Crystal  Space group  Method  Resistivity times mean free path along worst axis [×10⁻¹⁶ Ω m²]
Ca3Rh  Cmcm  r2SCAN+rVV10  23.4
Ba$_{5}$Rh$_{2}$Au  I4/mcm, No. 140  DFT-r2SCAN  34.0